Computed values

Cs2Sc2Bi2S (cesium scandium bismuth sulfide) (I4/mmm); PET-MAD-S 1.6 (machine-learned potential); polycrystalline shear modulus in the Voigt-Reuss-Hill approximation 15.90 GPa; Hill-averaged Young's modulus 37.86 GPa; elastic constant C11 70.41 GPa; elastic constant C12 17.33 GPa; elastic constant C13 3.30 GPa; elastic constant C33 24.25 GPa
Ti8Mo2CoNi intermetallic (I4/mmm); EAM (force field); polycrystalline shear modulus in the Voigt-Reuss-Hill approximation 48.25 GPa; Hill-averaged Young's modulus 129.2 GPa; elastic constant C11 231.9 GPa; elastic constant C12 60.04 GPa; elastic constant C13 121.6 GPa; elastic constant C33 141.1 GPa
fcc Mo; EAM (force field) (remark: doubtful: the cell is unstable against strain in DFT); polycrystalline shear modulus in the Voigt-Reuss-Hill approximation 53.41 GPa; Hill-averaged Young's modulus 141.4 GPa; elastic constant C11 174.8 GPa; elastic constant C12 113.8 GPa; elastic constant C44 77.71 GPa; ν_H 0.324; vs expt.: Mo (Im-3m): shear modulus = 125 GPa (polycrystal, 293 K), Young's modulus = 324 GPa (wire); Mo (bcc, Im-3m): Poisson's ratio = 0.32 (298 K)
CaMg2AsBi (P3m1); PET-MAD-S 1.6 (machine-learned potential); polycrystalline shear modulus in the Voigt-Reuss-Hill approximation 27.80 GPa; Hill-averaged Young's modulus 68.53 GPa; elastic constant C11 79.41 GPa; elastic constant C12 31.35 GPa; elastic constant C13 22.45 GPa; elastic constant C33 74.05 GPa
MgCu4Tl intermetallic (F-43m); PET-OMat-S (machine-learned potential); polycrystalline shear modulus in the Voigt-Reuss-Hill approximation 29.89 GPa; Hill-averaged Young's modulus 80.05 GPa; elastic constant C11 114.4 GPa; elastic constant C12 67.01 GPa; elastic constant C44 34.93 GPa; ν_H 0.339
TaMn2Ga intermetallic (Fm-3m); MACE-MPA-0 (machine-learned potential); polycrystalline shear modulus in the Voigt-Reuss-Hill approximation 105.4 GPa; Hill-averaged Young's modulus 268.9 GPa; elastic constant C11 290.6 GPa; elastic constant C12 153.3 GPa; elastic constant C44 140.6 GPa; ν_H 0.275
ordered InP0.75Sb0.25 (R3m); PBEsol; polycrystalline shear modulus in the Voigt-Reuss-Hill approximation 26.34 GPa; Hill-averaged Young's modulus 68.65 GPa; elastic constant C11 97.48 GPa; elastic constant C12 41.65 GPa; elastic constant C13 33.91 GPa; elastic constant C33 109.4 GPa
AgInSeTe (Cc); PBEsol; polycrystalline shear modulus in the Voigt-Reuss-Hill approximation 14.19 GPa; Hill-averaged Young's modulus 38.79 GPa; highest Γ-point phonon frequency of the simulation cell 196.2 cm⁻¹; ν_H 0.367; polycrystalline P-wave velocity 3.373 km s⁻¹; polycrystalline transverse sound velocity 1.546 km s⁻¹
ScRhSnAl4 intermetallic (P4/mmm), at the lattice parameters of ScRhGaAl4; PET-OMat-S (machine-learned potential); polycrystalline shear modulus in the Voigt-Reuss-Hill approximation 55.08 GPa; Hill-averaged Young's modulus 143.8 GPa; elastic constant C11 221.3 GPa; elastic constant C12 67.18 GPa; elastic constant C13 81.13 GPa; elastic constant C33 203.3 GPa
SrB6 (strontium boride) (Pm-3m); optB88-vdW; polycrystalline shear modulus in the Voigt-Reuss-Hill approximation 112.1 GPa; Hill-averaged Young's modulus 268.6 GPa; elastic constant C11 413.5 GPa; elastic constant C12 15.31 GPa; elastic constant C44 74.83 GPa; ν_H 0.198
RbScO2 (P4/nmm); PET-OMAD-S (machine-learned potential); polycrystalline shear modulus in the Voigt-Reuss-Hill approximation 31.56 GPa; Hill-averaged Young's modulus 80.76 GPa; elastic constant C11 111.8 GPa; elastic constant C12 59.97 GPa; elastic constant C13 37.20 GPa; elastic constant C33 76.23 GPa
IrRhP2S2 (P2_1); PBEsol; polycrystalline shear modulus in the Voigt-Reuss-Hill approximation 124.3 GPa; Hill-averaged Young's modulus 308.7 GPa; highest Γ-point phonon frequency of the simulation cell 464.0 cm⁻¹; ΔH_mix relative to IrPS (P213) and RhPS (P213) -0.406 meV per atom; ν_H 0.241; polycrystalline P-wave velocity 6.810 km s⁻¹
Sr2Ca2Mg2Sb2AsP (Cm); MACE-MPA-0 (machine-learned potential); polycrystalline shear modulus in the Voigt-Reuss-Hill approximation 23.43 GPa; Hill-averaged Young's modulus 58.29 GPa; highest Γ-point phonon frequency of the simulation cell 269.4 cm⁻¹; ΔH_mix relative to Sr2Ca2Mg2AsP3 (Cm) and Sr2Ca2Mg2Sb3As (Cm) 17.82 meV per atom; ν_H 0.244; polycrystalline P-wave velocity 4.278 km s⁻¹
InGa3S2Se4 (P1); PBEsol; polycrystalline shear modulus in the Voigt-Reuss-Hill approximation 18.40 GPa; Hill-averaged Young's modulus 45.74 GPa; highest Γ-point phonon frequency of the simulation cell 375.3 cm⁻¹; ΔH_mix relative to Ga2SSe2 (Imm2) and In2SSe2 (Imm2) 3.170 meV per atom; ν_H 0.242; polycrystalline P-wave velocity 3.373 km s⁻¹
Ti3VFe4 intermetallic (P4/mmm); MACE-MPA-0 (machine-learned potential); polycrystalline shear modulus in the Voigt-Reuss-Hill approximation 92.18 GPa; Hill-averaged Young's modulus 234.7 GPa; elastic constant C11 297.7 GPa; elastic constant C12 103.1 GPa; elastic constant C13 108.0 GPa; elastic constant C33 319.2 GPa
Hf2Mn3Fe (R-3m); SevenNet-l3i5 (machine-learned potential); polycrystalline shear modulus in the Voigt-Reuss-Hill approximation 32.23 GPa; Hill-averaged Young's modulus 90.38 GPa; elastic constant C11 188.1 GPa; elastic constant C12 113.3 GPa; elastic constant C13 143.5 GPa; elastic constant C33 242.2 GPa
In3Ga4P4As3 (R3m); GFN1-xTB (tight binding); polycrystalline shear modulus in the Voigt-Reuss-Hill approximation 14.92 GPa; Hill-averaged Young's modulus 41.53 GPa; elastic constant C11 97.58 GPa; elastic constant C12 44.55 GPa; elastic constant C13 41.20 GPa; elastic constant C33 127.5 GPa
K2Li4BiSb (potassium lithium bismuth antimonide) (Pmm2); PET-MAD-S 1.6 (machine-learned potential); polycrystalline shear modulus in the Voigt-Reuss-Hill approximation 13.25 GPa; Hill-averaged Young's modulus 31.82 GPa; ν_H 0.201; polycrystalline P-wave velocity 3.306 km s⁻¹; polycrystalline transverse sound velocity 2.022 km s⁻¹; Debye temperature Θ_D from the average sound velocity 219.0 K
CaSc2Rh3 intermetallic (P4/mmm); PET-OMat-S (machine-learned potential); polycrystalline shear modulus in the Voigt-Reuss-Hill approximation 46.22 GPa; Hill-averaged Young's modulus 120.3 GPa; elastic constant C11 174.0 GPa; elastic constant C12 68.19 GPa; elastic constant C13 63.72 GPa; elastic constant C33 168.4 GPa
Ti4InGeN2 (P-6m2); PET-OMat-S (machine-learned potential); polycrystalline shear modulus in the Voigt-Reuss-Hill approximation 82.96 GPa; Hill-averaged Young's modulus 208.8 GPa; elastic constant C11 237.3 GPa; elastic constant C12 77.79 GPa; elastic constant C13 107.8 GPa; elastic constant C33 235.2 GPa
Sr10N4SeS3 (P1); PET-OMAD-S (machine-learned potential); polycrystalline shear modulus in the Voigt-Reuss-Hill approximation 25.45 GPa; Hill-averaged Young's modulus 65.16 GPa; ν_H 0.280; polycrystalline P-wave velocity 4.494 km s⁻¹; polycrystalline transverse sound velocity 2.484 km s⁻¹; Debye temperature Θ_D from the average sound velocity 282.7 K
In4Si3GeO14 (P1); MACE-MPA-0+D3(BJ) (machine-learned potential); polycrystalline shear modulus in the Voigt-Reuss-Hill approximation 57.07 GPa; Hill-averaged Young's modulus 149.5 GPa; highest Γ-point phonon frequency of the simulation cell 1110 cm⁻¹; ν_H 0.309; polycrystalline P-wave velocity 6.349 km s⁻¹; polycrystalline transverse sound velocity 3.336 km s⁻¹
MoIr3 (I4/mmm); SevenNet-0 (machine-learned potential); polycrystalline shear modulus in the Voigt-Reuss-Hill approximation 88.86 GPa; Hill-averaged Young's modulus 243.7 GPa; elastic constant C11 384.8 GPa; elastic constant C12 287.3 GPa; elastic constant C13 281.2 GPa; elastic constant C33 368.7 GPa
NbSeSH (P3m1), superlattice with 3/3 periodicity; SevenNet-0+D3(BJ) (machine-learned potential); polycrystalline shear modulus in the Voigt-Reuss-Hill approximation 20.11 GPa; Hill-averaged Young's modulus 55.41 GPa; ν_H 0.377
YBiO4 (yttrium bismuth oxide) (C2/c); SevenNet-l3i5 (machine-learned potential); polycrystalline shear modulus in the Voigt-Reuss-Hill approximation 51.38 GPa; Hill-averaged Young's modulus 134.3 GPa; highest Γ-point phonon frequency of the simulation cell 601.3 cm⁻¹; ν_H 0.307; polycrystalline P-wave velocity 5.022 km s⁻¹; polycrystalline transverse sound velocity 2.649 km s⁻¹
Hf3Ti5C4S2O2 (Pm); MACE-MPA-0 (machine-learned potential); polycrystalline shear modulus in the Voigt-Reuss-Hill approximation 110.3 GPa; Hill-averaged Young's modulus 275.9 GPa; ν_H 0.251; polycrystalline P-wave velocity 6.545 km s⁻¹; polycrystalline transverse sound velocity 3.775 km s⁻¹; Debye temperature Θ_D from the average sound velocity 540.2 K
ordered InAs0.4Sb0.6 (R3m); PET-OMAD-S (machine-learned potential); polycrystalline shear modulus in the Voigt-Reuss-Hill approximation 21.12 GPa; Hill-averaged Young's modulus 54.85 GPa; elastic constant C11 77.83 GPa; elastic constant C12 31.00 GPa; elastic constant C13 26.84 GPa; elastic constant C33 83.54 GPa
Ni2BiSb (nickel bismuth antimonide) (Amm2); PET-OMat-S (machine-learned potential); polycrystalline shear modulus in the Voigt-Reuss-Hill approximation 29.54 GPa; Hill-averaged Young's modulus 80.14 GPa; highest Γ-point phonon frequency of the simulation cell 198.1 cm⁻¹; ν_H 0.356; polycrystalline P-wave velocity 3.582 km s⁻¹; polycrystalline transverse sound velocity 1.693 km s⁻¹
CaRhCoSnSi (Imm2); SevenNet-0 (machine-learned potential); polycrystalline shear modulus in the Voigt-Reuss-Hill approximation 27.42 GPa; Hill-averaged Young's modulus 74.53 GPa; ν_H 0.359; polycrystalline P-wave velocity 4.489 km s⁻¹; polycrystalline transverse sound velocity 2.106 km s⁻¹; Debye temperature Θ_D from the average sound velocity 265.8 K
CaZnO2 (calcium zinc oxide) (Pnma); PBEsol; polycrystalline shear modulus in the Voigt-Reuss-Hill approximation 61.45 GPa; Hill-averaged Young's modulus 156.0 GPa; highest Γ-point phonon frequency of the simulation cell 611.1 cm⁻¹; ν_H 0.269; polycrystalline P-wave velocity 6.325 km s⁻¹; polycrystalline transverse sound velocity 3.555 km s⁻¹
TaSi4C5 (Cm); PET-OMat-S (machine-learned potential); polycrystalline shear modulus in the Voigt-Reuss-Hill approximation 47.68 GPa; Hill-averaged Young's modulus 129.8 GPa; ν_H 0.361; polycrystalline P-wave velocity 6.458 km s⁻¹; polycrystalline transverse sound velocity 3.012 km s⁻¹; Debye temperature Θ_D from the average sound velocity 451.8 K
MnAg2 intermetallic (Pnma); MACE-MPA-0 (machine-learned potential); polycrystalline shear modulus in the Voigt-Reuss-Hill approximation 32.61 GPa; Hill-averaged Young's modulus 87.31 GPa; ν_H 0.339; polycrystalline P-wave velocity 3.911 km s⁻¹; polycrystalline transverse sound velocity 1.931 km s⁻¹; Debye temperature Θ_D from the average sound velocity 250.3 K